Calculated properties

Task: estimate the r2SCAN+rVV10 result for Cu<sub>3</sub>S<sub>2</sub>Te<sub>2</sub>V in Cmm2, orthorhombic.
Answer: net moment 0.00 μB/formula unit